DFT results

compound  space group  system  functional  result
Na5NpS5  C2/m, no. 12  Mössbauer signal from 237Np nuclei  r2SCAN meta-GGA  Np Mössbauer isomer shift with respect to NpAl2 -19 mm/s
Cs3Rb2NpO6  C2/m, no. 12  Mössbauer signal from 237Np nuclei  r2SCAN meta-GGA  Np Mössbauer isomer shift with respect to NpAl2 -80 mm/s; eQV_zz(Np) -11.91 mm/s; main component V_zz of the EFG tensor at Np -6.09 ×10²¹ V/m²; asymmetry parameter η of the Np EFG tensor 0.39
RbZnNpTe3  Cmcm, no. 63  Mössbauer signal from 237Np nuclei  r²SCAN+rVV10  Np Mössbauer isomer shift with respect to NpAl2 24 mm/s
Tl3NpSn2Te6  C2/m, no. 12  Mössbauer signal from 237Np nuclei  r²SCAN+rVV10  Np Mössbauer isomer shift with respect to NpAl2 3 mm/s
K2PtNpO6  I4/mmm, no. 139  Mössbauer signal from 237Np nuclei  r2SCAN meta-GGA  Np Mössbauer isomer shift with respect to NpAl2 -69 mm/s